According to r2SCAN+rVV10, ReF6 (C2/c) has an energy of formation of -2.35 eV per atom.

According to PBEsol+DMFT at 600 K with a fixed double counting, SrCo2H6 (Fd-3m) has a magnetic ions' share of the states at the poorer edge of the gap by DMFT, taken as 0 if there is no gap or a wide band sets it of 0.0 %.

At the PBE level, calcium iridium nitride (Ca₃IrN₃) (#63) shows an energy of formation of -0.67 eV per atom.

At the VASP (PBEsol with hybrid band edges) level, Ge–50% Si alloy with boron doping of 10^17.1 cm⁻³, grown at 450 °C and a hydrogen partial pressure of 10^−4 bar shows a log10 of the holes per cm³ of 17.08, an acceptor level of 0.0172 eV and a supersaturation of -0.105 eV.

According to PBE, layered LiRhO₂ has a volume of 9.8 Å³ per atom.

According to HSE06, strontium gold tantalum oxide (Sr₂AuTaO₆) (#87) has a theoretical band gap of 2.08 eV.

At the HSE06 level, rubidium sodium gallium antimonide (Rb₂NaGaSb₂) (#72) shows a theoretical least direct gap of 1.35 eV.

According to MS2, rutile tin dioxide (#136) (under biaxial strain of -1.5% in the (001) plane, other dimensions fixed) has a theoretical smallest direct gap of 1.699 eV. When SnO2 (P42/mnm) is measured, the band gap is 3.5 eV (n-type electrode).